Task: estimate the PET-OMAD-S (machine-learned potential) result for tetragonal AlInP₂ in No. 115.
Answer: cell volume (4 atoms) 91.05 Å³

Q: What does DFT-r2SCAN give for tetragonal Ga₃Fe in No. 136?
A: The unit cell volume is 248.5 Å³ and the number of formula units Z is 4.

Task: estimate the DFT-PBEsol result for monoclinic Zn₂CdO₃ in No. 8.
Answer: unit cell volume (Z = 4) 315.5 Å³

Task: estimate the PET-MAD-S 1.6 (machine-learned potential) result for PbHg4S2Se3 in Imm2.
Answer: volume of the unit cell 599.9 Å³, number of formula units Z 2 and volume per atom 29.99 Å³

Task: estimate the SevenNet-l3i5 (machine-learned potential) result for LaHf3 in P-6m2.
Answer: unit cell volume (Z = 1) 101.4 Å³ and volume per atom 25.36 Å³

Q: What does SCAN give for B11 TiAu in P4/nmm?
A: The unit cell volume is 66.16 Å³, the number of formula units Z is 2 and the volume per atom is 16.54 Å³.

Task: estimate the DFT-r2SCAN result for rhombohedral KClF₆ in No. 166.
Answer: volume of the conventional unit cell (hexagonal axes) 355.3 Å³ and number of atoms in the cell 24

Q: What does r2SCANh give for monoclinic CuBSeS in No. 9?
A: The cell volume (16 atoms) is 246.4 Å³.